| crystal | symmetry | system | method | remark | result |
|---|---|---|---|---|---|
| ordered LiTa0.25Nb0.75O3 | R3, No. 146 | H interstitial | HSE06 | - | no-phonon line energy for hole trapping by the defect in charge state 0 4.27 eV; relaxation energy for hole capture in charge state 0 0.50 eV; average vibrational quantum for hole capture by a center of charge 0 65 meV; lower bound on the HR factor for hole capture at charge 0 7.7; crossing-point barrier for nonradiative multiphonon hole capture by the center in charge state 0 7.18 eV; luminescence band maximum for radiative capture of a hole by the defect with charge 0 3.78 eV |
| Cu2CdSiSe2S2 | C2 | P on Si's site | r2SCAN with HSE06 band edges | - | no-phonon line energy for hole trapping by the defect in charge state 0 1.43 eV; relaxation energy for hole capture in charge state 0 0.33 eV; average vibrational quantum for hole capture by a center of charge 0 25 meV; lower bound on the HR factor for hole capture at charge 0 13.3; crossing-point barrier for nonradiative multiphonon hole capture by the center in charge state 0 0.90 eV; luminescence band maximum for radiative capture of a hole by the defect with charge 0 1.10 eV |
| Bi4Ge3O12 (bismuth germanate) | I-43d, No. 220 | Bi interstitial | r2SCAN with HSE06 band edges | - | zero-phonon line for electron capture in charge state +2 2.52 eV; reorganization energy for electron capture by the q = +2 defect 1.41 eV; peak emission energy E_em for electron capture at charge +2 (if radiative) 1.11 eV; emission linewidth at 300 K for electron capture by the +2 charge state 0.66 eV |
| B2CS | I-42d | C on B's site | r2SCAN with HSE06 band edges | further charges may be stable | no-phonon line energy for hole trapping by the defect in charge state -1 1.63 eV; crossing-point barrier for nonradiative multiphonon hole capture by the center in charge state -1 0.02 eV |
| Si2ON2 (disilicon dinitride oxide) | Cmc21, No. 36 | Ti substituting for Si | r2SCAN with HSE06 band edges | - | no-phonon line energy for hole trapping by the defect in charge state -1 4.65 eV; relaxation energy for hole capture in charge state -1 0.93 eV; average vibrational quantum for hole capture by a center of charge -1 101 meV; lower bound on the HR factor for hole capture at charge -1 9.2; crossing-point barrier for nonradiative multiphonon hole capture by the center in charge state -1 3.70 eV; luminescence band maximum for radiative capture of a hole by the defect with charge -1 3.72 eV |
| KF·2H2O | Pmc21 | interstitial F | r2SCAN+rVV10 with HSE06 band edges | - | zero-phonon line for electron capture in charge state 0 5.08 eV; reorganization energy for electron capture by the q = 0 defect 2.98 eV; peak emission energy E_em for electron capture at charge 0 (if radiative) 2.10 eV; emission linewidth at 300 K for electron capture by the 0 charge state 1.32 eV |
| Rb2CuTaSe4 | Fddd, No. 70 | Dy substituting for Cu | r2SCAN+rVV10 with HSE06 band edges | - | zero-phonon line for electron capture in charge state +1 1.69 eV; reorganization energy for electron capture by the q = +1 defect 0.18 eV; peak emission energy E_em for electron capture at charge +1 (if radiative) 1.51 eV; emission linewidth at 300 K for electron capture by the +1 charge state 0.23 eV |